With PET-OMat-S (machine-learned potential), we obtain for SrPb2SnTe4 (P4/mmm) (strained +0.75% in shear between [110] and [001]) an energy relative to the unstrained structure of 0.059 meV/atom and a shearing stress of 0.074 GPa.
With PBEsol, we obtain for In2Ga2AsP2Sb (P2) (+2% biaxial strain parallel to (100)) an energy relative to the unstrained structure of 5.546 meV/atom and a ⟨σ∥⟩ (tension positive) of 1.717 GPa.
Calculations on cubic spinel zinc gallate (under uniaxial strain of -0.8% in the [001] direction) with PBEsol yield an energy relative to the unstrained structure of 0.344 meV/atom and a stress along the uniaxial loading direction (positive for tension) of -1.127 GPa.
With PBEsol, we obtain for paratellurite (tellurium dioxide) (+2% axial strain along [001] at fixed cross-section) an energy relative to the unstrained structure of 1.864 meV/atom and a stress along the uniaxial loading direction (positive for tension) of 2.187 GPa.
With PET-MAD-S 1.6 (machine-learned potential), we obtain for SrCaTi4O10 (P1) (-3% equibiaxial strain in (100), other strain components zero) an energy relative to the unstrained structure of 18.73 meV/atom and a ⟨σ∥⟩ (tension positive) of -8.304 GPa.
With GFN1-xTB (tight binding), we obtain for Ga4Al2P3As3 (Pm) (+1.2% uniaxial strain along [100]) an energy relative to the unstrained structure of 0.864 meV/atom and a stress along the uniaxial loading direction (positive for tension) of 1.043 GPa.
With PET-OMAD-S (machine-learned potential), we obtain for Bi2WO6 (bismuth tungstate) (C2/m) (-2% biaxial strain parallel to (100)) an energy relative to the unstrained structure of 9.093 meV/atom and a ⟨σ∥⟩ (tension positive) of -5.351 GPa.
With PET-OMat-S (machine-learned potential), we obtain for BaCa3Ge4O12 (Pm) (-3.6% equibiaxial strain in (100), other strain components zero) (remark: doubtful) an energy relative to the unstrained structure of 38.81 meV/atom and a ⟨σ∥⟩ (tension positive) of -16.68 GPa.
Calculations on Mg2Si (Fm-3m) (+2% biaxial strain in the (001) plane) with r2SCAN yield an energy relative to the unstrained structure of 7.338 meV/atom and a ⟨σ∥⟩ (tension positive) of 2.695 GPa.
Calculations on Al2InP3 (P6322) (-1.2% biaxial strain in the (10-10) plane) with GFN1-xTB (tight binding) yield an energy relative to the unstrained structure of 1.677 meV/atom and a ⟨σ∥⟩ (tension positive) of -1.212 GPa.
With PBEsol, we obtain for La3YLu2O9 (P3m1) (-1% biaxial strain parallel to (10-10)) an energy relative to the unstrained structure of 0.957 meV/atom and a ⟨σ∥⟩ (tension positive) of -0.955 GPa.
Calculations on LaCoH6 (R-3m) (-1.5% equibiaxial strain in (0001), other strain components zero) with r2SCAN yield an energy relative to the unstrained structure of 2.479 meV/atom and a ⟨σ∥⟩ (tension positive) of -3.244 GPa.
With PET-OMat-S (machine-learned potential), we obtain for tetragonal indium monotelluride (I4/mcm) (-2.4% biaxial strain parallel to (100)) an energy relative to the unstrained structure of 4.926 meV/atom and a ⟨σ∥⟩ (tension positive) of -1.066 GPa.
Calculations on TiSiC2 (R3m) (+2% biaxial strain parallel to (0001)) with SevenNet-l3i5 (machine-learned potential) yield an energy relative to the unstrained structure of 9.735 meV/atom and a ⟨σ∥⟩ (tension positive) of 6.546 GPa.
With bond-order (force field), we obtain for CdTe (cadmium telluride) (P42/mnm) (strained +3.38% in shear between [001] and [110]) an energy relative to the unstrained structure of 1.491 meV/atom and a shearing stress of 0.387 GPa.
With PET-MAD-S 1.6+D3(BJ) (machine-learned potential), we obtain for AgBC4N4 (P-43m) (+1.5% uniaxial strain along [111]) an energy relative to the unstrained structure of 0.182 meV/atom and a stress along the uniaxial loading direction (positive for tension) of 0.297 GPa.